Computed values

[r2SCAN+U] Ti₂Mn₂LaSr₃O₁₂ (R3̄m): average Bader charge of Sr = 1.63 e, average Bader charge of La = 2.18 e, average Bader charge of Mn = 1.93 e, average Bader charge of Ti = 2.37 e, average Bader charge of O = -1.31 e
[r2SCAN+U] VNb₄MgO₁₂ (P1): effective mass of holes at 10° to the ac-plane normal = 42 m0
[DFT-r2SCAN] CuTiF6 (C2/c): CBM effective mass = 20.00 m0
[DFT-r2SCAN] Mn₅Ge₃ (P6₃/mcm): ΔE_f = -0.19 eV per atom
[HSE06 + spin-orbit coupling] ZnCaBaTe₃ (Cmcm), positive charge carriers (holes): thermopower at room temperature for a doping level of 1e+18 cm⁻³ = 416 uV/K, thermopower at room temperature for a doping level of 1e+19 cm⁻³ = 233 uV/K, thermopower at room temperature for a doping level of 1e+20 cm⁻³ = 110 uV/K, thermopower at room temperature for a doping level of 1e+21 cm⁻³ = 28 uV/K
[DFT-r2SCAN] Pt₅ScGe (P4/mmm): R(450 nm) = 65 %, R(550 nm) = 60 %, R(633 nm) = 60 %, R(650 nm) = 60 %
[PET-MAD-S 1.6+D3(BJ) (machine-learned potential)] LaKCs₂I₆ (Fm3̄m): mean atomic volume = 52.6 Å3/atom
[DFT-r2SCAN] La2MgPd3Sb4 (P-4m2): density of states at the Fermi energy including spin-orbit interaction = 0.28 per eV per atom
[r2SCAN+U+rVV10] VSnTlCl₆ (P312): ΔE_f = -1.26 eV per atom
[DFT-HSE06] monoclinic HfO₂ (P2₁/c), vacancy–tungsten defect pair (V_O–W_Hf): (4+/3+) level relative to the valence band maximum = 2.23 eV, (4+/3+) level's depth below the conduction band minimum = 3.45 eV, (3+/2+) level relative to the valence band maximum = 3.13 eV, (3+/2+) level's depth below the conduction band minimum = 2.55 eV, (2+/+) level relative to the valence band maximum = 3.24 eV, (2+/+) level's depth below the conduction band minimum = 2.44 eV
[DFT-r2SCAN] Sn₃CuRu₂Mg₃ (P6̄2m): interband ε_2 at 0.5 eV = 40, interband ε_2 at 0.75 eV = 47, interband ε_2 at 1 eV = 29, interband ε_2 at 1.25 eV = 18, interband ε_2 at 1.5 eV = 20, interband ε_2 at 2 eV = 16
[DFT (LDA)] SnSe (P2₁/m), two-dimensional crystal, N = 4 layers (remark: doubtful: the cells may differ in a second way, such as a distortion that only some of them made, so their differences needn't come from the stated change): energy of cleavage = 0.38 J/m^2